Computed values

orthorhombic PtSrSb3 (#42) | MACE-MPA-0 (machine-learned potential) | unit cell volume 556.6 Å³ | number of formula units Z 4
MgHgTe2 (P-4m2) | HSE | cell volume V (4 atoms) 138.1 Å³ | volume per atom 34.52 Å³
trigonal Au3Ag (#164) | SevenNet-0 (machine-learned potential) | volume of the unit cell (Z = 1) 72.47 Å³
K3YNb2O8 (P-3m1) | SCAN+rVV10 | cell volume 239.9 Å³ | number of atoms in the cell 14
cubic Au2ScMg (#225) | GGA-PBEsol | cell volume V (Z = 4) 288.2 Å³ | volume per atom 18.01 Å³
TaNbCSe2 (Cm) | rVV10 | unit cell volume (Z = 6) 537.6 Å³
tetragonal SnSi2Ge3 (#119) | GGA-PBE | volume of the conventional unit cell 299.4 Å³ | number of formula units Z 2
trigonal Al5BO5 (#143) | r²SCAN | unit cell volume 135.3 Å³ | number of formula units Z 1
hexagonal GaNiPtZr (#187) | r²SCAN+SOC | volume of the conventional unit cell 127.0 Å³ | number of formula units Z 2
rhombohedral LuNaS2 (#166) | HSEsol | volume of the unit cell (hexagonal axes) 254.9 Å³ | number of formula units Z 3
monoclinic Ta2CSe2 (#12) | BEEF-vdW | cell volume 185.5 Å³ | number of formula units Z 2 | volume per atom 18.55 Å³
cubic GaLiRb2F6 (#225) | PET-MAD-S 1.6 (machine-learned potential) | conventional cell volume 543.6 Å³ | number of atoms in the cell 40 | volume per atom 13.59 Å³
tetragonal Ga4PAsSb2 (#82) | LDA | volume of the unit cell 384.5 Å³ | number of atoms in the cell 16
NiPdGe2 (P21/m) | r²SCAN | cell volume V 117.9 Å³ | number of atoms in the cell 8 | volume per atom 14.74 Å³
trigonal ZnSi36C36 (#164) | HSE | unit-cell volume (73 atoms) 761.4 Å³
tetragonal ZnCdO2 (#115) | PET-MAD-S 1.6 (machine-learned potential) | cell volume V 55.33 Å³ | number of formula units Z 1
orthorhombic Ga2Pd2GdSi (#65) | HSE | unit cell volume 205.1 Å³ | number of atoms in the cell 12
TiCu2Al (P63/mmc) | EAM (force field) | volume of the unit cell (Z = 2) 123.9 Å³
monoclinic MoNb2O6 (#14) | r²SCAN | unit cell volume (Z = 4) 411.8 Å³
trigonal AlLiSe2 (#164) | r²SCAN | unit cell volume (4 atoms) 74.53 Å³
hexagonal VP (#187) | r²SCAN | unit cell volume 26.50 Å³ | number of atoms in the cell 2 | volume per atom 13.25 Å³
orthorhombic GaB3SbAs3 (#46) | MACE-MPA-0 (machine-learned potential) | cell volume V 547.9 Å³ | number of atoms in the cell 32 | volume per atom 17.12 Å³
L10 PdMn | GGA-PBE | volume of the unit cell 29.22 Å³ | number of atoms in the cell 2
orthorhombic Cd3K2GeAs4 (#72) | r²SCAN | cell volume (Z = 4) 1094 Å³
trigonal NpMnTlCl6 (#163) | r²SCAN+U+rVV10 | unit cell volume (Z = 2) 546.3 Å³
orthorhombic CrSbTe3 (#62) | r²SCAN+rVV10 | volume of the conventional unit cell 584.6 Å³ | number of formula units Z 4
hexagonal Sc2GdRb3O6 (#182) | r²SCAN | unit-cell volume 374.6 Å³ | number of atoms in the cell 24
tetragonal AlCo4Fe2Si (#123) | r²SCAN | volume of the unit cell (Z = 1) 89.12 Å³
rock-salt HfN (Fm-3m) | WC | cell volume (Z = 4) 91.52 Å³ | volume per atom 11.44 Å³
rhombohedral SnZn2SiO6 (#146) | rigid-ion Morse (force field) | unit-cell volume (hexagonal axes) 303.8 Å³ | number of formula units Z 3
KNdO2 (R-3m) | r²SCAN | unit cell volume (hexagonal axes, 12 atoms) 213.0 Å³ | volume per atom 17.75 Å³
tetragonal Zn2SiO4 (#122) | HSE | volume of the unit cell 319.8 Å³ | number of atoms in the cell 28